Simulation summary

Cu7Ge (space group Fm-3m, #225) was studied in GGA-PBEsol, where its unit-cell volume equals 376.9 Å³ and its number of atoms in the cell equals 32.

Ga2PAs (space group P3m1, #156) was studied in GFN1-xTB (tight binding), where its unit-cell volume equals 92.70 Å³ and its number of formula units Z equals 1.

BeCd2HgTe4 (space group Pmn21, #31) was studied in r2SCAN+rVV10, where its unit-cell volume (16 atoms) equals 496.5 Å³.

rock salt CdTe was studied in r²SCAN, where its unit-cell volume equals 225.2 Å³, its number of formula units Z equals 4 and its volume per atom equals 28.15 Å³.

Within PET-OMat-S (machine-learned potential), NiFeCa2O6 (space group P4/mmm, #123) is found to have a unit-cell volume (10 atoms) of 111.2 Å³ and a volume per atom of 11.12 Å³.

Within MACE-MPA-0 (machine-learned potential), Au2ScSi (space group Cmcm, #63) is found to have a unit-cell volume of 279.5 Å³ and a number of atoms in the cell of 16.

Within r2SCAN+rVV10, Hg3K2Te4 (space group Ibam, #72) is found to have a unit-cell volume (Z = 4) of 1268 Å³.

zinc-blende ZnSe (space group F-43m) was studied in PBE+D3(BJ), where its unit-cell volume (8 atoms) equals 183.1 Å³.

Within HSE06, Cu5Ru3Ta8 (space group P4mm, #99) is found to have a unit-cell volume (16 atoms) of 245.0 Å³.

Within r²SCAN, Zr2S (space group P63/mmc, #194) is found to have a unit-cell volume of 122.6 Å³ and a number of formula units Z of 2.

Within r2SCAN+rVV10, CdAu2Cs2 (space group Immm, #71) is found to have a unit-cell volume of 327.5 Å³ and a number of formula units Z of 2.

VAlCa2O6 (space group P21/c, #14) was studied in r2SCAN+U, where its unit-cell volume equals 205.2 Å³ and its number of formula units Z equals 2.